Q: What does DFT (r2SCAN) give for substitutional tellurium on the hafnium site in O₆₆.₆₇Hf₁₆.₆₇Si₁₆.₆₇ glass (mean over sites, Fermi level at the valence band's top, against trigonal Te and hcp Hf) (remark: the same calculation in HSE06 failed its lab check; a learned potential made the glass)?
A: The formation energy of the +2 charge state is 7.34 eV, the formation energy of the +1 charge state is 7.81 eV, the formation energy of the 0 charge state is 7.98 eV and the formation energy of the -1 charge state is 11.33 eV.